Simulation summary

HSE06 predicts that the Sr3LiSbO6 (01-12) surface (R-3c, no. 167) (top layer half a plane of LiSr, then O, from the bulk band edges) has a valence band maximum below the vacuum level of 4.4 eV. PBEsol predicts that Be4ZrTi (Immm) (+1% biaxial strain in the (001) plane, other dimensions held) has a minimum optical phonon frequency ω_min at the Γ point (imaginary modes negative) of 84.42 cm-1. HSE06 + spin-orbit coupling predicts that holes in AlInF4 (C2/c, no. 15) has a maximum S²σ/τ at 300 K of 9.6 ×10¹⁰ W/(m K² s), a maximum S²σ/τ at 600 K of 18 ×10¹⁰ W/(m K² s) and a maximum S²σ/τ at 900 K of 26 ×10¹⁰ W/(m K² s). r²SCAN + spin-orbit coupling gives CuNaO (I4/mmm, no. 139) (remark: The holes are so heavy that they may hop rather than move in bands, which the calculation assumes) an undoped conductivity σ divided by scattering time τ at 900 K of 0.00066 ×10¹⁸ per Ω m s. HSE06 predicts that a random alloy of BeSSe (Se fraction 0.108) (F-43m, no. 216) has a computed bandgap of 4.0 eV. HSEsol gives SnPt2STe4Se (Cm) a computed bandgap of 0.0 eV. r²SCAN+rVV10 shifted to the HSE06 gap predicts that C13H17NO (P21) has an optical absorption edge at 1 μm⁻¹ (direct transitions only) of 4.97 eV, a computed absorption onset relative to the band gap of 0.12 eV, an optical absorption edge at 10 μm⁻¹ (direct transitions only) of 5.03 eV, an optical absorption coefficient for vertical transitions at a wavelength of 589 nm of 0.00 per μm and an ideal solar cell efficiency η (thickness L = 0.5 μm, direct absorption) of 0.0 %. r2SCAN predicts that Cu2Ni2La3Si4 (Immm, no. 71) has a Cu 3d PDOS per atom integrated over occupied states of 9.7, a centre of gravity of the occupied Cu 3d states with respect to the Fermi energy of -3.41 eV, a Si 3p PDOS per atom integrated over occupied states of 3.1 and a centre of gravity of the occupied Si 3p states with respect to the Fermi energy of -2.77 eV. r2SCAN predicts that CoPt5Zn4 (P4/mmm) has an average Bader volume of Co of 10.0 Å^3, an average Bader volume of Pt of 17.9 Å^3 and an average Bader volume of Zn of 10.1 Å^3. r2SCAN predicts that Pt2Zr4N (Fd-3m, no. 227) has an interband ε2 at 3 eV of 13 and an interband ε2 at 5 eV of 11. a dielectric-dependent hybrid + spin-orbit coupling gives LaSc0.25In0.75O3/La0.5Bi0.5InO3 on La0.5Bi0.5InO3(001) (remark: this method failed a lab check: barrier for electrons) an electron barrier from LaSc0.25In0.75O3 into La0.5Bi0.5InO3 of -0.974 eV. HSE06 + spin-orbit coupling gives electrons in CaC2O2N2 (R3c, no. 161) a Seebeck coefficient S at T = 600 K and doping concentration 1e+18 cm⁻³ of -770 μV K⁻¹, a Seebeck coefficient S at T = 600 K and doping concentration 1e+19 cm⁻³ of -572 μV K⁻¹, a Seebeck coefficient S at T = 600 K and doping concentration 1e+20 cm⁻³ of -373 μV K⁻¹ and a Seebeck coefficient S at T = 600 K and doping concentration 1e+21 cm⁻³ of -169 μV K⁻¹. r²SCAN+rVV10 gives LaCaAsS (R3m, no. 160) a computed direct gap Eg^dir of 1.28 eV. r2SCAN predicts that Sc2ZrAuN (P4/mmm) (remark: metallic, and in good metals electrons carry most of the heat) has a bulk/shear modulus ratio of 1.63, a P-wave velocity VP of 5.87 km s⁻¹, a shear sound velocity of 3.41 km s⁻¹, an average elastic wave velocity vm of 3.78 km s⁻¹, a T_Debye of 438 K and a κL,min of 1.1 W/(m K). r2SCAN gives C15 Fe2Hf a bulk modulus K of 154 GPa. r2SCAN predicts that PaLaRa2O6 (Fm-3m, no. 225) has a computed direct gap Eg^dir of 3.79 eV and a computed Eg (with SOC) of 3.38 eV. r2SCAN predicts that Ni7Gd3B2 (P63/mmc, no. 194) (remark: metallic, and in good metals electrons carry most of the heat) has a bulk/shear modulus ratio of 2.04, a P-wave velocity VP of 5.00 km s⁻¹, a shear sound velocity of 2.72 km s⁻¹, an average elastic wave velocity vm of 3.04 km s⁻¹, a T_Debye of 382 K and a κL,min of 1.0 W/(m K). HSE06 predicts that CoAs2O6 (P-31m) has a computed bandgap of 4.1 eV. r2SCAN gives Ca4ZnGa3 (Pmm2) an elastic stiffness C11 of 33.6 GPa, an elastic stiffness C12 of 31.2 GPa, an elastic stiffness C13 of 27.7 GPa, an elastic stiffness C22 of 89.0 GPa, an elastic stiffness C23 of 23.0 GPa and an elastic stiffness C33 of 69.6 GPa. r²SCAN+rVV10 gives Cu2Br3F (C2/m, no. 12) a magnetization M of 0.0 μ_B/atom. r2SCAN predicts that In6HfLa (P4/mmm, no. 123) has an average Bader volume of La of 23.2 Å^3, an average Bader volume of Hf of 19.1 Å^3 and an average Bader volume of In of 25.7 Å^3. r²SCAN+rVV10 predicts that CrGd8Te13Cl (Cmc21, no. 36) has a Gd-projected spin moment magnitude from a calculation with spin-orbit coupling of 7.02 μ_B and a Cr-projected spin moment magnitude from a calculation with spin-orbit coupling of 3.10 μ_B. PBEsol gives CrMgO2 (P4/mmm, no. 123) (remark: not the ground state) a polycrystalline longitudinal elastic wave velocity vl of 7.360 km s⁻¹, an isotropic aggregate VS of 4.196 km s⁻¹ and a θD from elastic constants of 653.0 K. r2SCAN gives Co2Y2B2CN (P4mm, no. 99) a density of states at the Fermi level of 0.42 per eV per atom.